First-principles data

trigonal ordered Cd$_{0.8}$Hg$_{0.2}$Te in P3m1; PBEsol; volume of the conventional unit cell (20 atoms) 687.0 Å³
orthorhombic Cd$_{2}$HgS$_{4}$Zn in Pmm2; MACE-MPA-0 (machine-learned potential); unit-cell volume 198.5 Å³; number of formula units Z 1